compound; symmetry; method; remark; result
NbSbO4; Pna21; r2SCANh; -; "unit cell volume (Z = 4) 324.7 Å³; volume per atom 13.53 Å³"
YSc2InAlN5; Imm2; DFT-PBEsol; -; "cell volume 232.0 Å³; number of atoms in the cell 20"
La5Y3Sb8; R-3m; DFT-PBEsol; -; "volume of the conventional unit cell (hexagonal axes, Z = 3) 1521 Å³; volume per atom 31.69 Å³"
3R-tantalum disulphide; -; r2SCAN+D3(BJ); -; "unit-cell volume (hexagonal axes) 174.8 Å³; number of atoms in the cell 9"
tetragonal Ag₂CuPS₄; I-4; SCAN+rVV10; -; "cell volume V 310.7 Å³; number of atoms in the cell 16"
orthorhombic MnInCrS₄; Imma; DFT-r2SCAN; -; "volume of the conventional unit cell 567.0 Å³; number of formula units Z 4"
rhombohedral dibismuth tritelluride; R-3m; DFT (LDA); -; "unit cell volume (hexagonal axes) 497.2 Å³; number of atoms in the cell 15; volume per atom 33.15 Å³"
Ba2InUO6; I4/m; r2SCAN+U; -; volume of the conventional unit cell (Z = 2) 315.2 Å³
orthorhombic Mn₄AlB₅; Cmcm; DFT-r2SCAN; -; "volume of the conventional unit cell 354.8 Å³; number of formula units Z 4"
orthorhombic YMn₂Sn₂; Fmmm; r2SCAN+rVV10; doubtful: the cells may be in different spin or electronic states, so their differences needn't come from the stated change; "unit-cell volume 444.6 Å³; number of atoms in the cell 20; volume per atom 22.23 Å³"
trigonal Al₂GaNP₂; P3m1; PET-OMat-S (machine-learned potential); -; "cell volume (Z = 1) 105.9 Å³; volume per atom 17.66 Å³"
tetragonal MgPt₂ZnSn₂; P-4m2; DFT-PBEsol; -; "volume of the unit cell 119.7 Å³; number of formula units Z 1"
cubic AgLa; Pm-3m; AM05; -; unit cell volume (Z = 1) 52.97 Å³
monoclinic SrCrF₆; C2/m; r2SCAN+U; -; "volume of the conventional unit cell (16 atoms) 200.0 Å³; volume per atom 12.50 Å³"
orthorhombic Ba₂Ag₃Al; Fmmm; DFT-r2SCAN; -; unit-cell volume (Z = 8) 1455 Å³
CaAu2GeS2Se2; P21212; DFT-HSE06; -; "cell volume 413.4 Å³; number of formula units Z 2"
CaNi3Al2; P6/mmm; DFT-r2SCAN; -; unit-cell volume (6 atoms) 89.28 Å³
enargite Cu₃AsS₄; -; PET-OMat-S (machine-learned potential); -; "cell volume 297.5 Å³; number of atoms in the cell 16"
trigonal CdZnSSe; P3m1; Stillinger-Weber (force field); -; "conventional cell volume 188.6 Å³; number of formula units Z 2"
alpha-cristobalite SiO2; P41212; r2SCAN+D3(BJ); -; "cell volume V 163.5 Å³; number of atoms in the cell 12"
tetragonal Ca₂AuAlO₄; P4/mmm; MACE-MPA-0 (machine-learned potential); -; "conventional cell volume (Z = 1) 104.4 Å³; volume per atom 13.04 Å³"
rhombohedral InAl₄As₄Sb; R3m; DFT (LDA); -; cell volume V (hexagonal axes, 30 atoms) 734.7 Å³
tetragonal VTa₂W₃; P4/mmm; DFT-r2SCAN; -; "conventional cell volume (Z = 1) 96.27 Å³; volume per atom 16.04 Å³"
delafossite CuInO2; R-3m; revTPSS; -; "unit cell volume (hexagonal axes, Z = 3) 165.6 Å³; volume per atom 13.80 Å³"
monoclinic Cu₂Zn₃NiV₄O₁₆; C2/m; r2SCAN+U; -; "unit cell volume 571.0 Å³; number of formula units Z 2"
monoclinic TiV₂MoO₁₀; P2₁; r2SCAN+U; -; cell volume (28 atoms) 425.6 Å³
orthorhombic Re₆C₂N; Cmcm; DFT-r2SCAN; -; "volume of the unit cell 413.3 Å³; number of atoms in the cell 36"
cubic HfPdNiAl; F-43m; MACE-MPA-0 (machine-learned potential); -; "unit cell volume 246.8 Å³; number of atoms in the cell 16"
BaVS3; Pm-3m; PET-OMat-S (machine-learned potential); -; unit cell volume (5 atoms) 107.4 Å³
V4Mo2N7; P63mc; DFT-r2SCAN; -; "volume of the conventional unit cell (26 atoms) 234.8 Å³; volume per atom 9.030 Å³"
cubic HfMo₃N₄; Pm-3m; SOGGA; -; volume of the unit cell (8 atoms) 81.32 Å³
NaPd3AsP5; P21/c; DFT-PBEsol; -; "conventional cell volume (Z = 8) 1370 Å³; volume per atom 17.12 Å³"